Calculations on NbTa3TiC4 [Cm, monoclinic] with r²SCAN yield a unit cell volume (18 atoms) of 218.3 Å³.

With r²SCAN, we obtain for Al3RuPtRh [P4mm, tetragonal] a unit cell volume (Z = 1) of 81.28 Å³.

Calculations on AgSr5 [P4/mmm, tetragonal] with PBEsol yield a unit cell volume of 260.0 Å³ and a number of formula units Z of 1.

With PET-OMat-S (machine-learned potential), we obtain for CrNbTe5 [P21/m, monoclinic] a unit cell volume (Z = 2) of 395.5 Å³ and a volume per atom of 28.25 Å³.

With r²SCAN, we obtain for MoSc3N4 [C2, monoclinic] a unit cell volume (64 atoms) of 700.2 Å³ and a volume per atom of 10.94 Å³.

With PET-OMat-S (machine-learned potential), we obtain for MnP-type PdSi a unit cell volume of 120.4 Å³ and a number of atoms in the cell of 8.

Calculations on Sc6FeAs2 [P-62m] with r²SCAN yield a unit cell volume of 179.7 Å³ and a number of atoms in the cell of 9.

With vdW-DF-cx, we obtain for KNi2Se2 [I4/mmm] a unit cell volume of 193.9 Å³ and a number of atoms in the cell of 10.

With r2SCAN+rVV10, we obtain for La4Sb2O [I4/mmm] a unit cell volume of 402.8 Å³ and a number of atoms in the cell of 14.

Calculations on Ba2TeCl2 [P-3m1, trigonal] with r²SCAN yield a unit cell volume (Z = 1) of 186.9 Å³ and a volume per atom of 37.39 Å³.

Calculations on VTa2C3 [P-3m1, trigonal] with r²SCAN yield a unit cell volume (6 atoms) of 62.94 Å³.

With r²SCAN, we obtain for AlPt2O2 [P-3m1, trigonal] a unit cell volume of 57.70 Å³ and a number of atoms in the cell of 5.

Calculations on alpha-Ti [P63/mmc, hexagonal] with r²SCAN yield a unit cell volume of 34.60 Å³ and a number of atoms in the cell of 2.

With PBEsol, we obtain for Ta3MoC4 [I4/mmm] a unit cell volume of 172.1 Å³ and a number of formula units Z of 2.

With r²SCAN, we obtain for ordered Cs0.5Rb0.5H2N [Pm, monoclinic] a unit cell volume of 133.1 Å³, a number of atoms in the cell of 8 and a volume per atom of 16.64 Å³.

Calculations on Zr3Si3N8 [Imm2, orthorhombic] with PET-OMat-S+D3(BJ) (machine-learned potential) yield a unit cell volume of 323.0 Å³ and a number of atoms in the cell of 28.